{"compound": "CuAu7Al2", "space_group": "I4/mmm", "method": "r²SCAN", "3d-projected local density of states at the Fermi level per eV per copper atom": 0.11, "5d-projected local density of states at the Fermi level per eV per gold atom": 0.090, "3p-projected local density of states at the Fermi level per eV per aluminum atom": 0.46}
{"compound": "ScP2O7", "space_group": "P21", "method": "r²SCAN", "shear modulus [GPa]": 25.7, "tensile modulus [GPa]": 66.9, "Poisson ratio": 0.30, "density [g/cm^3]": 2.44, "bulk modulus under hydrostatic loading [GPa]": 48.7, "universal anisotropy index A^U": 2.5}